Simulation summary

Crystal, Symmetry, Functional, Result
Ga6Cu6Mg, "Immm, No. 71", DFT-r2SCAN, Cu 3d contribution to N(E_F) in states per eV per Cu atom 0.10; Ga 4s contribution to N(E_F) in states per eV per Ga atom 0.089; Ga 4p contribution to N(E_F) in states per eV per Ga atom 0.34
Zn2AuSrSi, "Imm2, No. 44", DFT-r2SCAN, Sr 4d contribution to N(E_F) in states per eV per Sr atom 0.49; Au 5d contribution to N(E_F) in states per eV per Au atom 0.074; Zn 3d contribution to N(E_F) in states per eV per Zn atom 0.009; Si 3p contribution to N(E_F) in states per eV per Si atom 0.35
Au4LaBa3, "Pm, No. 6", DFT-r2SCAN, Ba 5d contribution to N(E_F) in states per eV per Ba atom 0.79; La 5d contribution to N(E_F) in states per eV per La atom 1.55; La 4f contribution to N(E_F) in states per eV per La atom 0.11; Au 5d contribution to N(E_F) in states per eV per Au atom 0.042
Al7Ga4Ca3, "C2/m, No. 12", DFT-r2SCAN, Ca 3d contribution to N(E_F) in states per eV per Ca atom 0.24; Ga 4s contribution to N(E_F) in states per eV per Ga atom 0.027; Ga 4p contribution to N(E_F) in states per eV per Ga atom 0.19; Al 3p contribution to N(E_F) in states per eV per Al atom 0.17
V5Ta, "P63/mmc, No. 194", DFT-r2SCAN, Ta 5d contribution to N(E_F) in states per eV per Ta atom 0.61; V 3d contribution to N(E_F) in states per eV per V atom 0.97
V12AlAs3, Pmmm, DFT-r2SCAN, V 3d contribution to N(E_F) in states per eV per V atom 1.31; Al 3p contribution to N(E_F) in states per eV per Al atom 0.32; As 4s contribution to N(E_F) in states per eV per As atom 0.009; As 4p contribution to N(E_F) in states per eV per As atom 0.070
Rh9Sc2Y, "R-3m, No. 166", DFT-r2SCAN, Y 4d contribution to N(E_F) in states per eV per Y atom 0.40; Sc 3d contribution to N(E_F) in states per eV per Sc atom 0.28; Rh 4d contribution to N(E_F) in states per eV per Rh atom 1.00
Y6Pt5Cu, Immm, DFT-r2SCAN, Y 4d contribution to N(E_F) in states per eV per Y atom 0.62; Pt 5d contribution to N(E_F) in states per eV per Pt atom 0.22; Cu 3d contribution to N(E_F) in states per eV per Cu atom 0.12
Ir5CoSc2B2, "P4/mbm, No. 127", DFT-r2SCAN, Sc 3d contribution to N(E_F) in states per eV per Sc atom 0.19; Co 3d contribution to N(E_F) in states per eV per Co atom 0.47; Ir 5d contribution to N(E_F) in states per eV per Ir atom 0.25; B 2p contribution to N(E_F) in states per eV per B atom 0.078
MnBa3N4, "Pbca, No. 61", DFT-r2SCAN, Ba 5d contribution to N(E_F) in states per eV per Ba atom 0.17; Mn 3d contribution to N(E_F) in states per eV per Mn atom 1.51; N 2p contribution to N(E_F) in states per eV per N atom 0.38
Bi2La4SbTe, "P2/m, No. 10", r2SCAN+rVV10, Te 5s contribution to N(E_F) in states per eV per Te atom 0.002; Te 5p contribution to N(E_F) in states per eV per Te atom 0.044
SnCr2RbO8, "C2/m, No. 12", r2SCAN+U, Cr 3d contribution to N(E_F) in states per eV per Cr atom 0.73; Sn 5s contribution to N(E_F) in states per eV per Sn atom 0.015; Sn 5p contribution to N(E_F) in states per eV per Sn atom 0.035; O 2p contribution to N(E_F) in states per eV per O atom 0.15
Al2Au2Cu, "Pmmn, No. 59", DFT-r2SCAN, Cu 3d contribution to N(E_F) in states per eV per Cu atom 0.13; Au 5d contribution to N(E_F) in states per eV per Au atom 0.081; Al 3p contribution to N(E_F) in states per eV per Al atom 0.38
In4NiCe, "Cmcm, No. 63", DFT-r2SCAN, Ce 5d contribution to N(E_F) in states per eV per Ce atom 0.49; Ce 4f contribution to N(E_F) in states per eV per Ce atom 0.45; Ni 3d contribution to N(E_F) in states per eV per Ni atom 0.33; In 5s contribution to N(E_F) in states per eV per In atom 0.048; In 5p contribution to N(E_F) in states per eV per In atom 0.22
InPd12La4, "Im-3m, No. 229", DFT-r2SCAN, La 5d contribution to N(E_F) in states per eV per La atom 0.23; La 4f contribution to N(E_F) in states per eV per La atom 0.050; Pd 4d contribution to N(E_F) in states per eV per Pd atom 0.13; In 5s contribution to N(E_F) in states per eV per In atom 0.037; In 5p contribution to N(E_F) in states per eV per In atom 1.20
In8GaBi2, C2/m, DFT-r2SCAN, In 5s contribution to N(E_F) in states per eV per In atom 0.11; In 5p contribution to N(E_F) in states per eV per In atom 0.29; Ga 4s contribution to N(E_F) in states per eV per Ga atom 0.11; Ga 4p contribution to N(E_F) in states per eV per Ga atom 0.25; Bi 6s contribution to N(E_F) in states per eV per Bi atom 0.048; Bi 6p contribution to N(E_F) in states per eV per Bi atom 0.54
BiRh2Mg, "I4/mmm, No. 139", DFT-r2SCAN, Rh 4d contribution to N(E_F) in states per eV per Rh atom 0.33; Bi 6s contribution to N(E_F) in states per eV per Bi atom 0.026; Bi 6p contribution to N(E_F) in states per eV per Bi atom 0.21
AlZnIr2Fe2Hf2, "P-4m2, No. 115", DFT-r2SCAN, Hf 5d contribution to N(E_F) in states per eV per Hf atom 0.27; Fe 3d contribution to N(E_F) in states per eV per Fe atom 0.31; Ir 5d contribution to N(E_F) in states per eV per Ir atom 0.17; Zn 3d contribution to N(E_F) in states per eV per Zn atom 0.007; Al 3p contribution to N(E_F) in states per eV per Al atom 0.14
Al3Ir2Ca2, "C2/m, No. 12", DFT-r2SCAN, Ca 3d contribution to N(E_F) in states per eV per Ca atom 0.31; Ir 5d contribution to N(E_F) in states per eV per Ir atom 0.41; Al 3p contribution to N(E_F) in states per eV per Al atom 0.42
SnCu4Hf, "F-43m, No. 216", DFT-r2SCAN, Hf 5d contribution to N(E_F) in states per eV per Hf atom 1.94; Cu 3d contribution to N(E_F) in states per eV per Cu atom 0.18; Sn 5s contribution to N(E_F) in states per eV per Sn atom 0.11; Sn 5p contribution to N(E_F) in states per eV per Sn atom 0.30
In7Ni5La, "Imm2, No. 44", DFT-r2SCAN, La 5d contribution to N(E_F) in states per eV per La atom 0.70; La 4f contribution to N(E_F) in states per eV per La atom 0.048; Ni 3d contribution to N(E_F) in states per eV per Ni atom 0.77; In 5s contribution to N(E_F) in states per eV per In atom 0.040; In 5p contribution to N(E_F) in states per eV per In atom 0.24
Ta5WAs2, Immm, DFT-r2SCAN, Ta 5d contribution to N(E_F) in states per eV per Ta atom 0.78; W 5d contribution to N(E_F) in states per eV per W atom 0.37; As 4s contribution to N(E_F) in states per eV per As atom 0.017; As 4p contribution to N(E_F) in states per eV per As atom 0.098
ZnBa2Ge, "P21/m, No. 11", DFT-r2SCAN, Ba 5d contribution to N(E_F) in states per eV per Ba atom 0.25; Zn 3d contribution to N(E_F) in states per eV per Zn atom 0.002; Ge 4s contribution to N(E_F) in states per eV per Ge atom 0.008; Ge 4p contribution to N(E_F) in states per eV per Ge atom 0.17
Ca4Pu3RuN8, R-3m, DFT-r2SCAN, Ca 3d contribution to N(E_F) in states per eV per Ca atom 0.029; Pu 6d contribution to N(E_F) in states per eV per Pu atom 0.026; Pu 5f contribution to N(E_F) in states per eV per Pu atom 0.86; Ru 4d contribution to N(E_F) in states per eV per Ru atom 0.34; N 2p contribution to N(E_F) in states per eV per N atom 0.076